First-principles data

According to r2SCAN + SOC, p-type conduction in magnesium metasilicate post-perovskite has an absolute Seebeck coefficient S(T = 900 K) at doping level N = 1e+18 cm⁻³ of 905 μV/K, an absolute Seebeck coefficient S(T = 900 K) at doping level N = 1e+19 cm⁻³ of 707 μV/K, an absolute Seebeck coefficient S(T = 900 K) at doping level N = 1e+20 cm⁻³ of 509 μV/K and an absolute Seebeck coefficient S(T = 900 K) at doping level N = 1e+21 cm⁻³ of 311 μV/K. At the r2SCAN + SOC level, electron carriers in Cd(CH4N2S)2(SCN)2 (bis(thiourea) cadmium thiocyanate) [P-1] shows an absolute Seebeck coefficient S(T = 900 K) at doping level N = 1e+18 cm⁻³ of -760 μV/K, an absolute Seebeck coefficient S(T = 900 K) at doping level N = 1e+19 cm⁻³ of -561 μV/K, an absolute Seebeck coefficient S(T = 900 K) at doping level N = 1e+20 cm⁻³ of -363 μV/K and an absolute Seebeck coefficient S(T = 900 K) at doping level N = 1e+21 cm⁻³ of -161 μV/K. At the HSE06 + SOC level, p-type conduction in antiperovskite Sr3SnO [Pm-3m] shows an absolute Seebeck coefficient S(T = 900 K) at doping level N = 1e+18 cm⁻³ of 10 μV/K, an absolute Seebeck coefficient S(T = 900 K) at doping level N = 1e+19 cm⁻³ of 65 μV/K and an absolute Seebeck coefficient S(T = 900 K) at doping level N = 1e+20 cm⁻³ of 110 μV/K. According to HSE06 + SOC, electron carriers in BaMgZn2F8 [P-1] has an absolute Seebeck coefficient S(T = 900 K) at doping level N = 1e+18 cm⁻³ of -559 μV/K, an absolute Seebeck coefficient S(T = 900 K) at doping level N = 1e+19 cm⁻³ of -362 μV/K and an absolute Seebeck coefficient S(T = 900 K) at doping level N = 1e+20 cm⁻³ of -176 μV/K. According to HSE06 + SOC, electrons in LuNbO4 [C2/m] has an absolute Seebeck coefficient S(T = 900 K) at doping level N = 1e+18 cm⁻³ of -675 μV/K, an absolute Seebeck coefficient S(T = 900 K) at doping level N = 1e+19 cm⁻³ of -477 μV/K, an absolute Seebeck coefficient S(T = 900 K) at doping level N = 1e+20 cm⁻³ of -281 μV/K and an absolute Seebeck coefficient S(T = 900 K) at doping level N = 1e+21 cm⁻³ of -104 μV/K. According to r2SCAN + SOC, p-type conduction in Ag2BeSnSe4 [I-42m] (remark: The undoped crystal's own electrons and holes change the coefficient by 10 μV/K or more up to 10¹⁸ per cm³ at 300 K, up to 10¹⁹ at 600 K and up to 10²⁰ at 900 K, and the second set's often at heavier doping and lower temperature too. Those values, of which some even have their sign reversed, hang on the gap, and on giving electrons and holes the same relaxation time. r2SCAN usually makes a gap too narrow. HSE06 gives these bands a gap of 0.64 eV) has an absolute Seebeck coefficient S(T = 900 K) at doping level N = 1e+18 cm⁻³ of -94 μV/K, an absolute Seebeck coefficient S(T = 900 K) at doping level N = 1e+19 cm⁻³ of -45 μV/K, an absolute Seebeck coefficient S(T = 900 K) at doping level N = 1e+20 cm⁻³ of 246 μV/K and an absolute Seebeck coefficient S(T = 900 K) at doping level N = 1e+21 cm⁻³ of 156 μV/K. According to r2SCAN + SOC, electrons in BeZnGe2As4 [I-42m] (remark: The undoped crystal's own electrons and holes change the coefficient by 10 μV/K or more up to 10¹⁸ per cm³ at 300 K, up to 10¹⁹ at 600 K and up to 10¹⁹ at 900 K, and the second set's often at heavier doping and lower temperature too. Those values hang on the gap, and on giving electrons and holes the same relaxation time. r2SCAN can close a real gap. HSE06 gives these bands a gap of 0.37 eV) has an absolute Seebeck coefficient S(T = 900 K) at doping level N = 1e+18 cm⁻³ of -53 μV/K, an absolute Seebeck coefficient S(T = 900 K) at doping level N = 1e+19 cm⁻³ of -81 μV/K and an absolute Seebeck coefficient S(T = 900 K) at doping level N = 1e+20 cm⁻³ of -111 μV/K. According to r2SCAN + SOC, electron carriers in SrCa2As2 [P-3m1] has an absolute Seebeck coefficient S(T = 900 K) at doping level N = 1e+18 cm⁻³ of -718 μV/K, an absolute Seebeck coefficient S(T = 900 K) at doping level N = 1e+19 cm⁻³ of -520 μV/K, an absolute Seebeck coefficient S(T = 900 K) at doping level N = 1e+20 cm⁻³ of -324 μV/K and an absolute Seebeck coefficient S(T = 900 K) at doping level N = 1e+21 cm⁻³ of -144 μV/K. According to r2SCAN + SOC, p-type conduction in ZrP2 (zirconium diphosphide) [Pnma] (remark: The undoped crystal's own electrons and holes change the coefficient by 10 μV/K or more up to 10²¹ per cm³ at 300 K, up to 10²¹ at 600 K and up to 10²¹ at 900 K, and the second set's often at heavier doping and lower temperature too. Those values, of which some even have their sign reversed, hang on the overlap, and on giving electrons and holes the same relaxation time. r2SCAN can close a real gap. HSE06 gives these bands no gap) has an absolute Seebeck coefficient S(T = 900 K) at doping level N = 1e+18 cm⁻³ of -14 μV/K, an absolute Seebeck coefficient S(T = 900 K) at doping level N = 1e+19 cm⁻³ of -14 μV/K, an absolute Seebeck coefficient S(T = 900 K) at doping level N = 1e+20 cm⁻³ of -13 μV/K and an absolute Seebeck coefficient S(T = 900 K) at doping level N = 1e+21 cm⁻³ of 2 μV/K. At the HSE06 + SOC level, electron carriers in LaInS3 [Pnma] shows an absolute Seebeck coefficient S(T = 900 K) at doping level N = 1e+18 cm⁻³ of -623 μV/K, an absolute Seebeck coefficient S(T = 900 K) at doping level N = 1e+19 cm⁻³ of -425 μV/K, an absolute Seebeck coefficient S(T = 900 K) at doping level N = 1e+20 cm⁻³ of -231 μV/K and an absolute Seebeck coefficient S(T = 900 K) at doping level N = 1e+21 cm⁻³ of -61 μV/K. According to HSE06 + SOC, p-type conduction in SrCaZnAs2 [Cmc2_1] has an absolute Seebeck coefficient S(T = 900 K) at doping level N = 1e+18 cm⁻³ of 595 μV/K, an absolute Seebeck coefficient S(T = 900 K) at doping level N = 1e+19 cm⁻³ of 400 μV/K, an absolute Seebeck coefficient S(T = 900 K) at doping level N = 1e+20 cm⁻³ of 219 μV/K and an absolute Seebeck coefficient S(T = 900 K) at doping level N = 1e+21 cm⁻³ of 91 μV/K. According to HSE06 + SOC, p-type conduction in Ca3Ga2Ge4O14 (calcium gallogermanate) [C2] (remark: The holes are so heavy that they may hop rather than move in bands, which the calculation assumes) has an absolute Seebeck coefficient S(T = 900 K) at doping level N = 1e+18 cm⁻³ of 802 μV/K, an absolute Seebeck coefficient S(T = 900 K) at doping level N = 1e+19 cm⁻³ of 604 μV/K, an absolute Seebeck coefficient S(T = 900 K) at doping level N = 1e+20 cm⁻³ of 405 μV/K and an absolute Seebeck coefficient S(T = 900 K) at doping level N = 1e+21 cm⁻³ of 205 μV/K. At the r2SCAN + SOC level, electron carriers in SrBi2Ta2O9 (strontium bismuth tantalum oxide) [Cmc2_1] shows an absolute Seebeck coefficient S(T = 900 K) at doping level N = 1e+18 cm⁻³ of -689 μV/K, an absolute Seebeck coefficient S(T = 900 K) at doping level N = 1e+19 cm⁻³ of -491 μV/K, an absolute Seebeck coefficient S(T = 900 K) at doping level N = 1e+20 cm⁻³ of -296 μV/K and an absolute Seebeck coefficient S(T = 900 K) at doping level N = 1e+21 cm⁻³ of -124 μV/K. At the r2SCAN + SOC level, electron carriers in Hg2CdTe3 [Cc] (remark: The undoped crystal's own electrons and holes change the coefficient by 10 μV/K or more up to 10¹⁸ per cm³ at 300 K, up to 10¹⁸ at 600 K and up to 10¹⁹ at 900 K, and the second set's often at heavier doping and lower temperature too. Those values hang on the gap, and on giving electrons and holes the same relaxation time. r2SCAN can close a real gap. HSE06 gives these bands a gap of 0.18 eV) shows an absolute Seebeck coefficient S(T = 900 K) at doping level N = 1e+18 cm⁻³ of -63 μV/K and an absolute Seebeck coefficient S(T = 900 K) at doping level N = 1e+19 cm⁻³ of -90 μV/K. According to r2SCAN + SOC, electron carriers in CaP2N4 [Cc] has an absolute Seebeck coefficient S(T = 900 K) at doping level N = 1e+18 cm⁻³ of -758 μV/K, an absolute Seebeck coefficient S(T = 900 K) at doping level N = 1e+19 cm⁻³ of -560 μV/K, an absolute Seebeck coefficient S(T = 900 K) at doping level N = 1e+20 cm⁻³ of -364 μV/K and an absolute Seebeck coefficient S(T = 900 K) at doping level N = 1e+21 cm⁻³ of -186 μV/K. According to r2SCAN + SOC, electron carriers in Rb2AgPS4 [P-1] has an absolute Seebeck coefficient S(T = 900 K) at doping level N = 1e+18 cm⁻³ of -710 μV/K, an absolute Seebeck coefficient S(T = 900 K) at doping level N = 1e+19 cm⁻³ of -511 μV/K, an absolute Seebeck coefficient S(T = 900 K) at doping level N = 1e+20 cm⁻³ of -314 μV/K and an absolute Seebeck coefficient S(T = 900 K) at doping level N = 1e+21 cm⁻³ of -126 μV/K.